Computed values

DFT (r2SCAN) run on La3Ru2Ga4 (#12) finished: permittivity at 633 nm (ε1) = 0.46, permittivity at 633 nm (ε2) = 19
DFT (r2SCAN) run on Ba2GaSbO6 (#225) finished: bulk modulus = 159 GPa
r2SCAN+rVV10 run on CaSbS2I (C2/m), 121Sb Mössbauer spectrum finished: isomer shift against InSb (Sb) = -6.43 mm/s, quadrupole coupling (Sb) = 10.21 mm/s, field gradient Vzz (Sb) = -23.3 ×10²¹ V/m², field gradient's asymmetry (Sb) = 0.07
r2SCAN+SOC run on (11-20)-oriented Ge4S2SeTe surface (#160), 7.8 Å thin film (remark: doubtful: it includes the strain energy of another functional's geometry) finished: surface energy = 0.2 J/m²
DFT (r2SCAN) run on KSr(BH4)3 (#33) finished: formation energy = -0.4 eV per atom
r2SCAN+rVV10 run on SrSn3Se4 (Pm-3m) finished: net magnetic moment = 0.0 μB per atom
DFT (r2SCAN) run on La4Ag3O4S4 (#121) finished: quadrupole coupling size (S) = 9.76 MHz, highest NQR line (S) = 4.91 MHz
hybrid DFT (HSE06) run on MgRu2Ge (#63) finished: calculated band gap = 0.0 eV
DFT (r2SCAN) run on NdRu2P2 (#139) finished: reflectance (450 nm) = 43 %, reflectance (550 nm) = 43 %, reflectance (633 nm) = 41 %, reflectance (650 nm) = 42 %
DFT-PBEsol run on NbAuLi (#67) finished: lowest optical phonon at the zone centre (negative if imaginary) = 41.46 cm⁻¹
DFT (r2SCAN) run on SrCaGa2N2 (#99), calculated at 300 K (remark: metallic, and in good metals electrons carry most of the heat; the lattice part leaves out scattering by electrons, so may be too high) finished: lattice thermal conductivity (a) = 3.1 W/(m K), lattice thermal conductivity (b) = 3.1 W/(m K), lattice thermal conductivity (c) = 1.7 W/(m K)
DFT (r2SCAN) run on YZnWO5 (#55) finished: shear modulus = 49 GPa, Young's modulus = 132 GPa
DFT (r2SCAN) run on lanthanum fluoride molybdate (#12) finished: electrons per atom (filled shells, O 2p) = 4.7, band centre from the valence band top (filled shells, O 2p) = -1.64 eV, electrons per atom (filled shells, F 2p) = 5.5, band centre from the valence band top (filled shells, F 2p) = -1.77 eV
r2SCAN+rVV10 run on NdPdI (#164) finished: lattice thermal conductivity along a at 300 K by the Boltzmann equation in r2SCAN = 1.68 W/(m K), lattice thermal conductivity along b at 300 K by the Boltzmann equation in r2SCAN = 1.68 W/(m K), lattice thermal conductivity along c at 300 K by the Boltzmann equation in r2SCAN = 0.54 W/(m K), free path beyond which half of the heat is carried at 300 K by the Boltzmann equation in r2SCAN = 12.7 nm, mean lattice thermal conductivity with one isotope of each element at 300 K by the Boltzmann equation in r2SCAN = 1.30 W/(m K), share of the heat-carrying phonons' scattering that is by four-phonon collisions at 300 K by the Boltzmann equation in r2SCAN = 10.0 %
DFT (r2SCAN) run on Hf3ZrRu2 (#123) finished: electrons outside the atoms per formula unit = 0.09
DFT (r2SCAN) run on Pu2Au3Al4Si2 (#65) finished: mean Bader charge (Pu) = 1.42 e, mean Bader charge (Au) = -3.04 e, mean Bader charge (Al) = 1.83 e, mean Bader charge (Si) = -0.51 e
DFT (r2SCAN) run on RbH2AsO3Se (#8) finished: electron mass (at 9° from c) = 0.39 m_e, electron mass (along b) = 0.75 m_e, electron mass (at 9° from the normal to the bc plane) = 0.79 m_e
r2SCAN+U+rVV10 run on NaMnNpBr6 (P-31c) finished: net magnetic moment = 0.0 μB per atom
r2SCAN+rVV10 run on V3N2 (#167) finished: calculated band gap = 0.0 eV
r2SCAN+rVV10 run on SrCaCu2 (#160) finished: electrons per atom (filled shells, Cu 3d) = 9.9, band centre from the Fermi level (filled shells, Cu 3d) = -3.14 eV
r2SCAN+rVV10 shifted to the HSE06 gap run on C14H12Br2N2Pb (#15) finished: onset of direct absorption at 1 per μm = 3.34 eV, calculated onset above band gap = 0.19 eV, onset of direct absorption at 10 per μm = 3.87 eV, direct absorption at 589 nm = 0.00 per μm, efficiency of an ideal solar cell 0.5 μm thick by direct absorption = 2.1 %
r2SCAN+rVV10 run on C37H28O4 (#82) finished: mean electron effective mass = 11.00 electron masses
the study of a defect (r2SCAN+rVV10, against HSE06's band edges) run on HoSeBr (#59), interstitial H finished: defect's formation energy in mid-gap, under the growth that favours it = 1.81 eV
DFT (r2SCAN) run on lithium yttrium tetraphosphate (#15) finished: shear modulus = 37.5 GPa, Young's modulus = 93.2 GPa, Poisson ratio = 0.24, density = 3.09 g/cm³, hydrostatic bulk modulus = 58.8 GPa, universal anisotropy index = 0.62 [measured: density 3.106 g/cm³ (single crystal, 298 K, single-crystal X-ray diffraction)]
r2SCAN+U run on (1 0 1)-oriented CrMoO4F surface (#129), a half layer of O termination above a half layer of F, a half layer of O and Mo, from the bulk band edges finished: surface ionization energy = 8.4 eV
DFT (r2SCAN) run on Ta4Ru5Ge (#123), Mössbauer hyperfine parameters of 99Ru finished: mean isomer shift against Ru metal = -0.12 mm/s
DFT (r2SCAN) run on ilmenite sodium metaantimonate (#148) finished: electron Frohlich coupling = 1.78, electron polaron binding = 119 meV, electron polaron mass = 0.57 m_e, hole Frohlich coupling = 7.62, mean longitudinal polar phonon = 66 meV
DFT (r2SCAN) run on LaRh2NiGa4 (#166), neutral antisite Ga on the Ni sublattice, relative to the pure elements, supercell of 32 atoms finished: formation energy = 1.6 eV
r2SCAN+rVV10 run on GeAsTe3 (#11), calculated at 300 K finished: frequency below which heat is carried in 100 nm grains (50%) = 34 cm-1, frequency below which heat is carried in 100 nm grains (90%) = 129 cm-1
DFT (r2SCAN) run on Fe3Ni3Rh2 (#47) finished: colour CIELAB (L*) = 84, colour CIELAB (a*) = -1, colour CIELAB (b*) = 2, colour CIELAB (C*) = 2
DFT (r2SCAN) run on silver fluosilicate (#12) finished: energy above hull = 0.0 meV/atom, cohesive energy = 4.21 eV/atom, density = 5.09 g/cm³
DFT (r2SCAN) run on Sr2DySbO6 (#14) finished: shear modulus = 79.0 GPa, Young's modulus = 201 GPa, Poisson ratio = 0.27, density = 6.56 g/cm³, hydrostatic bulk modulus = 147 GPa, universal anisotropy index = 0.14 [measured: Sr2DySbO6 (tetragonal): density 6.64 g/cm³]